1. Ge3InN5 (space group P2_12_12_1, #19): DFT (r2SCAN) density 5.55 g/cc, energy relative to the most stable decomposition products 63 meV atom⁻¹, cohesive energy Ec 4.31 eV/atom
2. amorphous Si73Al27 oxynitride with 21% N: r2SCAN+rVV10 (remark: a learned potential made the glass) density 2.617 g/cc, Young's modulus 113 GPa, mean number of nearest neighbours around a cation 4.04, average distance between bonded atoms 1.696 Å, E_form -2.54 eV/atom
3. CuNiCrS4 (space group I222): r2SCAN+rVV10 density 3.830 g/cc, average nearest-neighbor distance 2.149 Å, unit cell dimension a 5.152 Å, lattice parameter b 5.219 Å, unit-cell edge length c 9.755 Å, mean nearest-neighbour (NN) distance of copper for a coordination number of 4 2.262 Å
4. amorphous As14Se86: r2SCAN+rVV10 (remark: a learned potential made the glass) density 4.19 g/cc
5. Al3Er2N5 (space group Pmn2_1, #31): DFT (r2SCAN) density 6.93 g/cc, energy relative to the most stable decomposition products 179 meV atom⁻¹
6. amorphous In78Al13Si9 oxide: r2SCAN+rVV10 (remark: a learned potential made the glass) density 6.06 g/cc
7. CuOSc3 (space group R-3c, #167): r2SCAN+rVV10 density 4.51 g/cc, energy relative to the most stable decomposition products -65 meV atom⁻¹, cohesive energy Ec 5.43 eV/atom, density of states at the Fermi level 0.15 per eV per atom
8. SrCo2O4 (space group P21/m): r2SCAN+U density 5.79 g/cc
9. IrLa2RhSn4 (space group Amm2, #38): DFT (r2SCAN) density 8.70 g/cc
10. Co5Ge5Li3Ta2Ti3 (space group R3m, #160): DFT (r2SCAN) density 8.34 g/cc, energy relative to the most stable decomposition products 2 meV atom⁻¹, cohesive energy Ec 4.81 eV/atom
11. Tl3BrCl2 (space group Immm): r2SCAN+rVV10 density 6.32 g/cc
12. C2FeLu (space group Amm2, #38): DFT (r2SCAN) density 9.16 g/cc